First-principles data

1. MoAuAl2 (P4/mmm): r2SCAN calculated energy band gap 0.0 eV
2. K3ScH2F4 (C2/m): GW (G0W0@r2SCAN) calculated energy band gap 7.9 eV
3. Sc3Zr3MnSb2 (P-62m), at 2 GPa: r2SCAN calculated energy band gap 0.0 eV
4. C11H12O6 (P-1): HSE06 calculated energy band gap 4.0 eV
5. K2SrP2O6 (C2/m): HSE06 calculated energy band gap 6.3 eV
6. Cr3NbS8 (R-3m): r2SCAN calculated energy band gap 0.0 eV
7. La2ZnHfO6 (P21/c): HSE06 calculated energy band gap 5.8 eV
8. Mo2S3 (P21/m): SCAN calculated energy band gap 0.0 eV
9. NiPtF6 (R-3): r2SCAN+rVV10 calculated energy band gap 2.2 eV
10. Gd3Au4Al2 (C2/m): r2SCAN calculated energy band gap 0.0 eV
11. chalcopyrite AgAlS2: HSE06 calculated energy band gap 3.2 eV; vs measured: band gap = 3.13 eV (chalcopyrite)
12. PbSiF6 (C2/c): HSE06 calculated energy band gap 7.5 eV
13. ordered ZnS0.4Se0.2Te0.4 (R3m): GW (G0W0@PBEsol) calculated energy band gap 1.2 eV
14. HfWCo2Si2 (P-4m2): HSE06 calculated energy band gap 1.0 eV
15. Cu3VO6 (Cmc21): HSE06 calculated energy band gap 2.2 eV
16. Gd6BCl12 (R-3): HSE06 calculated energy band gap 0.4 eV